With DFT-PBEsol, we obtain for Lu₂Ba₃O₆ (space group I4/mmm) a unit-cell volume (Z = 2) of 387.4 Å³.
With DFT-r2SCAN, we obtain for YB₅O₉ (space group P2₁/c) a unit cell volume of 554.4 Å³ and a number of atoms in the cell of 60.
With r²SCAN+rVV10, we obtain for Mg₂Cs₂S₃ (space group C2/m) a unit-cell volume of 408.8 Å³ and a number of atoms in the cell of 14.
With DFT-r2SCAN, we obtain for cubic Sn₂K₂O₃ a unit cell volume of 584.4 Å³ and a number of formula units Z of 4.
With DFT-PBEsol, we obtain for WSi₂ (space group Fm3̄m) a unit cell volume (Z = 4) of 198.6 Å³.
With DFT-PBEsol, we obtain for SnGe4SeTe4 (space group R3m) a conventional cell volume (hexagonal axes) of 788.8 Å³ and a number of formula units Z of 3.
With DFT-r2SCAN, we obtain for CdMgTe₂ (space group P4/mmm) a volume of the conventional unit cell (4 atoms) of 109.5 Å³.
With DFT-r2SCAN, we obtain for InMo₂C (space group P6₃/mmc) a unit cell volume (Z = 2) of 117.4 Å³.
Calculations on Y3Ni2Ge3Si (space group P-62m) with DFT-r2SCAN yield a cell volume (9 atoms) of 171.6 Å³ and a volume per atom of 19.07 Å³.
Calculations on Rh3P2 (space group P-4m2) with HSEsol yield a unit cell volume (5 atoms) of 66.64 Å³.
Calculations on Sn2CO2 (space group I-4m2) with LDA+U yield a unit cell volume (10 atoms) of 140.7 Å³ and a volume per atom of 14.07 Å³.
Calculations on ZnHgSSe (space group Cm) with DFT-r2SCAN yield a unit cell volume of 387.2 Å³, a number of atoms in the cell of 16 and a volume per atom of 24.20 Å³.
Calculations on SnMgBa (space group P4/nmm) with PET-OMat-S (machine-learned potential) yield a unit cell volume of 202.1 Å³ and a number of atoms in the cell of 6.
With DFT-r2SCAN, we obtain for AmMo2O7F (space group P2/c) a volume of the conventional unit cell of 341.4 Å³ and a number of atoms in the cell of 22.
With DFT-r2SCAN, we obtain for MgLi₂GeS₄ (space group I4̄) a unit cell volume of 334.6 Å³ and a number of atoms in the cell of 16.
Calculations on ZnCd₃S₂Se₂ (space group Cmm2) with MACE-MPA-0+D3(BJ) (machine-learned potential) yield a cell volume V of 405.9 Å³ and a number of formula units Z of 2.
With DFT-r2SCAN, we obtain for Au₂CuTi₂ (space group I4/mmm) a volume of the conventional unit cell (10 atoms) of 158.9 Å³ and a volume per atom of 15.89 Å³.
With PET-OMat-S+D3(BJ) (machine-learned potential), we obtain for Li2CaO2 (space group P-3m1) a volume of the conventional unit cell (Z = 1) of 51.41 Å³.
Calculations on SiPb (space group P6₃mc) with DFT-PBE yield a unit cell volume of 122.9 Å³, a number of formula units Z of 2 and a volume per atom of 30.71 Å³.
With DFT-PBEsol, we obtain for AuNiLa₂Mg₄ (space group Amm2) a conventional cell volume (Z = 2) of 366.0 Å³.
With DFT-PBEsol, we obtain for Bi₂Cd₂LiRb (space group P3̄m1) a unit cell volume of 182.0 Å³ and a number of formula units Z of 1.
Calculations on PdCoFe₂ (space group P4/mmm) with PET-OMat-S (machine-learned potential) yield a unit-cell volume of 50.71 Å³ and a number of formula units Z of 1.
With DFT-PBE, we obtain for PtLi₂H₄ (space group I4/mmm) a volume of the unit cell of 134.5 Å³ and a number of atoms in the cell of 14.
Calculations on Sc₃LuLi₄Te₈ (space group C2/m) with PET-OMat-S (machine-learned potential) yield a unit-cell volume of 841.7 Å³, a number of atoms in the cell of 32 and a volume per atom of 26.30 Å³.
Calculations on InAuO₂ (space group P6₃/mmc) with DFT-r2SCAN yield a cell volume V (Z = 2) of 118.0 Å³ and a volume per atom of 14.75 Å³.
Calculations on PbZrSrBaO₆ (space group F4̄3m) with DFT-PBE yield a unit cell volume of 621.0 Å³ and a number of atoms in the cell of 40.
Calculations on V₂HfN (space group Cmc2₁) with DFT-PBEsol yield a unit-cell volume (Z = 4) of 207.6 Å³ and a volume per atom of 12.98 Å³.
Calculations on monoclinic NbYO₄ with SevenNet-0 (machine-learned potential) yield a unit-cell volume of 306.9 Å³, a number of atoms in the cell of 24 and a volume per atom of 12.79 Å³.
With SevenNet-l3i5 (machine-learned potential), we obtain for NiAs-type MgSe (space group P6₃/mmc) a unit cell volume (Z = 2) of 84.19 Å³.
Calculations on Al₆CoFe₅ (space group P2/m) with DFT-r2SCAN yield a conventional cell volume of 148.0 Å³ and a number of formula units Z of 1.
Calculations on Ru₃Cu₃NbTa₂Ti₃ (space group Cmm2) with DFT-HSE06 yield a conventional cell volume of 354.2 Å³, a number of atoms in the cell of 24 and a volume per atom of 14.76 Å³.
Calculations on CrNb4V2SiO20 (space group P-4) with r²SCAN+rVV10 yield a volume of the unit cell (28 atoms) of 350.8 Å³.